Simulation summary

HSE06+SOC gives hole carriers in Cu2RbTaTe4 (Ama2) a thermopower S with 1e+18 carriers/cm³ at room temperature of 515 uV/K, a thermopower S with 1e+19 carriers/cm³ at room temperature of 319 uV/K, a thermopower S with 1e+20 carriers/cm³ at room temperature of 143 uV/K and a thermopower S with 1e+21 carriers/cm³ at room temperature of 47 uV/K.

r²SCAN+SOC predicts that hole carriers in As3Rb2 (Fmmm) (remark: The undoped crystal's own electrons and holes change the coefficient by 10 μV/K or more up to 10¹⁸ per cm³ at 600 K and up to 10¹⁹ at 900 K, and the second set's often at heavier doping and lower temperature too. Those values hang on the gap, and on giving electrons and holes the same relaxation time. r2SCAN usually makes a gap too narrow. HSE06 gives these bands a gap of 0.93 eV) has a thermopower S with 1e+18 carriers/cm³ at room temperature of 442 uV/K, a thermopower S with 1e+19 carriers/cm³ at room temperature of 250 uV/K, a thermopower S with 1e+20 carriers/cm³ at room temperature of 94 uV/K and a thermopower S with 1e+21 carriers/cm³ at room temperature of 26 uV/K.

r²SCAN+SOC predicts that free carriers (electrons) in Se5Ti (Cmcm) (remark: The undoped crystal's own electrons and holes change the coefficient by 10 μV/K or more up to 10¹⁹ per cm³ at 300 K, up to 10²⁰ at 600 K and up to 10²⁰ at 900 K, and the second set's often at heavier doping and lower temperature too. Those values hang on the gap, and on giving electrons and holes the same relaxation time. r2SCAN usually makes a gap too narrow) has a thermopower S with 1e+18 carriers/cm³ at room temperature of -94 uV/K, a thermopower S with 1e+19 carriers/cm³ at room temperature of -243 uV/K, a thermopower S with 1e+20 carriers/cm³ at room temperature of -129 uV/K and a thermopower S with 1e+21 carriers/cm³ at room temperature of -31 uV/K.

r²SCAN+SOC gives free carriers (electrons) in AuI7Pb2 (P-1) (remark: The undoped crystal's own electrons and holes change the coefficient by 10 μV/K or more up to 10¹⁹ per cm³ at 900 K, and the second set's often at heavier doping and lower temperature too. Those values hang on the gap, and on giving electrons and holes the same relaxation time. r2SCAN usually makes a gap too narrow. HSE06 gives these bands a gap of 1.29 eV) a thermopower S with 1e+18 carriers/cm³ at room temperature of -636 uV/K, a thermopower S with 1e+19 carriers/cm³ at room temperature of -438 uV/K, a thermopower S with 1e+20 carriers/cm³ at room temperature of -244 uV/K and a thermopower S with 1e+21 carriers/cm³ at room temperature of -65 uV/K.

r²SCAN+SOC gives free carriers (electrons) in Mg6O8Pd (Fm-3m) a thermopower S with 1e+18 carriers/cm³ at room temperature of -568 uV/K, a thermopower S with 1e+19 carriers/cm³ at room temperature of -371 uV/K, a thermopower S with 1e+20 carriers/cm³ at room temperature of -184 uV/K and a thermopower S with 1e+21 carriers/cm³ at room temperature of -54 uV/K.

HSE06+SOC predicts that hole carriers in B6Ba2O12Zn (P-1) has a thermopower S with 1e+18 carriers/cm³ at room temperature of 656 uV/K, a thermopower S with 1e+19 carriers/cm³ at room temperature of 458 uV/K, a thermopower S with 1e+20 carriers/cm³ at room temperature of 259 uV/K and a thermopower S with 1e+21 carriers/cm³ at room temperature of 56 uV/K.

HSE06+SOC gives hole carriers in wolframite-type O4ScTa a thermopower S with 1e+18 carriers/cm³ at room temperature of 730 uV/K, a thermopower S with 1e+19 carriers/cm³ at room temperature of 532 uV/K, a thermopower S with 1e+20 carriers/cm³ at room temperature of 337 uV/K and a thermopower S with 1e+21 carriers/cm³ at room temperature of 166 uV/K.

r²SCAN+SOC gives free carriers (electrons) in Si2Te (Cmcm) (remark: The undoped crystal's own electrons and holes change the coefficient by 10 μV/K or more up to 10²⁰ per cm³ at 300 K, up to 10²⁰ at 600 K and up to 10²¹ at 900 K, and the second set's often at heavier doping and lower temperature too. Those values, of which some even have their sign reversed, hang on the overlap, and on giving electrons and holes the same relaxation time. r2SCAN can close a real gap. HSE06 gives these bands a gap of 0.05 eV) a thermopower S with 1e+18 carriers/cm³ at room temperature of 11 uV/K, a thermopower S with 1e+20 carriers/cm³ at room temperature of -24 uV/K and a thermopower S with 1e+21 carriers/cm³ at room temperature of -46 uV/K.

HSE06+SOC gives free carriers (electrons) in CuK2Se4Ta (Fddd) a thermopower S with 1e+18 carriers/cm³ at room temperature of -666 uV/K, a thermopower S with 1e+19 carriers/cm³ at room temperature of -468 uV/K, a thermopower S with 1e+20 carriers/cm³ at room temperature of -271 uV/K and a thermopower S with 1e+21 carriers/cm³ at room temperature of -88 uV/K.

r²SCAN+SOC gives free carriers (electrons) in hexagonal SeZn a thermopower S with 1e+18 carriers/cm³ at room temperature of -236 uV/K, a thermopower S with 1e+19 carriers/cm³ at room temperature of -83 uV/K and a thermopower S with 1e+20 carriers/cm³ at room temperature of -22 uV/K.

HSE gives hole carriers in PTb (Fm-3m) a thermopower S with 1e+18 carriers/cm³ at room temperature of -5 uV/K, a thermopower S with 1e+19 carriers/cm³ at room temperature of -5 uV/K, a thermopower S with 1e+20 carriers/cm³ at room temperature of -4 uV/K and a thermopower S with 1e+21 carriers/cm³ at room temperature of 17 uV/K.

r²SCAN+SOC gives hole carriers in CuGaMg2S4 (I-42m) a thermopower S with 1e+18 carriers/cm³ at room temperature of 738 uV/K, a thermopower S with 1e+19 carriers/cm³ at room temperature of 541 uV/K, a thermopower S with 1e+20 carriers/cm³ at room temperature of 349 uV/K and a thermopower S with 1e+21 carriers/cm³ at room temperature of 181 uV/K.

r²SCAN+SOC gives free carriers (electrons) in CdGeIn2N4 (I-42m) (remark: The undoped crystal's own electrons and holes change the coefficient by 10 μV/K or more up to 10¹⁸ per cm³ at 600 K and up to 10¹⁸ at 900 K, and the second set's often at heavier doping and lower temperature too. Those values hang on the gap, and on giving electrons and holes the same relaxation time. r2SCAN usually makes a gap too narrow. HSE06 gives these bands a gap of 1.16 eV) a thermopower S with 1e+18 carriers/cm³ at room temperature of -168 uV/K and a thermopower S with 1e+19 carriers/cm³ at room temperature of -55 uV/K.

r²SCAN+SOC predicts that free carriers (electrons) in double perovskite Ca2INaO6 has a thermopower S with 1e+18 carriers/cm³ at room temperature of -451 uV/K, a thermopower S with 1e+19 carriers/cm³ at room temperature of -257 uV/K, a thermopower S with 1e+20 carriers/cm³ at room temperature of -96 uV/K and a thermopower S with 1e+21 carriers/cm³ at room temperature of -23 uV/K.

HSE06+SOC predicts that hole carriers in Ba3CaO6Pd (R-3c) has a thermopower S with 1e+18 carriers/cm³ at room temperature of 614 uV/K, a thermopower S with 1e+19 carriers/cm³ at room temperature of 416 uV/K, a thermopower S with 1e+20 carriers/cm³ at room temperature of 223 uV/K and a thermopower S with 1e+21 carriers/cm³ at room temperature of 69 uV/K.

r²SCAN+SOC predicts that hole carriers in Al2O3 (Pna21) (remark: The holes are so heavy that they may hop rather than move in bands, which the calculation assumes) has a thermopower S with 1e+18 carriers/cm³ at room temperature of 793 uV/K, a thermopower S with 1e+19 carriers/cm³ at room temperature of 594 uV/K, a thermopower S with 1e+20 carriers/cm³ at room temperature of 397 uV/K and a thermopower S with 1e+21 carriers/cm³ at room temperature of 203 uV/K.

r²SCAN+SOC gives free carriers (electrons) in Ag2AsAuS4 (I-4) (remark: The undoped crystal's own electrons and holes change the coefficient by 10 μV/K or more up to 10¹⁸ per cm³ at 600 K and up to 10¹⁹ at 900 K, and the second set's often at heavier doping and lower temperature too. Those values hang on the gap, and on giving electrons and holes the same relaxation time. r2SCAN usually makes a gap too narrow. HSE06 gives these bands a gap of 0.83 eV) a thermopower S with 1e+18 carriers/cm³ at room temperature of -181 uV/K, a thermopower S with 1e+19 carriers/cm³ at room temperature of -67 uV/K and a thermopower S with 1e+20 carriers/cm³ at room temperature of -26 uV/K.

HSE06+SOC gives free carriers (electrons) in F7SnY (P21/c) a thermopower S with 1e+18 carriers/cm³ at room temperature of -458 uV/K, a thermopower S with 1e+19 carriers/cm³ at room temperature of -263 uV/K and a thermopower S with 1e+20 carriers/cm³ at room temperature of -100 uV/K.

HSE06+SOC predicts that free carriers (electrons) in PbSn3Te4 (Pm-3m) has a thermopower S with 1e+18 carriers/cm³ at room temperature of -18 uV/K, a thermopower S with 1e+19 carriers/cm³ at room temperature of -32 uV/K, a thermopower S with 1e+20 carriers/cm³ at room temperature of -33 uV/K and a thermopower S with 1e+21 carriers/cm³ at room temperature of -41 uV/K.

HSE06+SOC gives electrons in Ba2LaSbO6 (R-3) a thermopower S with 1e+18 carriers/cm³ at room temperature of -451 uV/K, a thermopower S with 1e+19 carriers/cm³ at room temperature of -269 uV/K, a thermopower S with 1e+20 carriers/cm³ at room temperature of -137 uV/K and a thermopower S with 1e+21 carriers/cm³ at room temperature of -43 uV/K.

r²SCAN+SOC gives hole carriers in Ba2InO5Y (Cmc21) (remark: The holes are so heavy that they may hop rather than move in bands, which the calculation assumes) a thermopower S with 1e+18 carriers/cm³ at room temperature of 691 uV/K, a thermopower S with 1e+19 carriers/cm³ at room temperature of 494 uV/K, a thermopower S with 1e+20 carriers/cm³ at room temperature of 302 uV/K and a thermopower S with 1e+21 carriers/cm³ at room temperature of 145 uV/K.

r²SCAN+SOC gives free carriers (electrons) in ClInO (Pmmn) a thermopower S with 1e+18 carriers/cm³ at room temperature of -359 uV/K, a thermopower S with 1e+19 carriers/cm³ at room temperature of -174 uV/K and a thermopower S with 1e+20 carriers/cm³ at room temperature of -50 uV/K.

r²SCAN+SOC gives hole carriers in O7Rb6Si2 (P21/c) (remark: The holes are so heavy that they may hop rather than move in bands, which the calculation assumes) a thermopower S with 1e+18 carriers/cm³ at room temperature of 674 uV/K, a thermopower S with 1e+19 carriers/cm³ at room temperature of 476 uV/K, a thermopower S with 1e+20 carriers/cm³ at room temperature of 280 uV/K and a thermopower S with 1e+21 carriers/cm³ at room temperature of 96 uV/K.

HSE06+SOC gives free carriers (electrons) in paraguanajuatite (Bi2Se3) a thermopower S with 1e+18 carriers/cm³ at room temperature of -191 uV/K, a thermopower S with 1e+19 carriers/cm³ at room temperature of -84 uV/K and a thermopower S with 1e+20 carriers/cm³ at room temperature of -40 uV/K.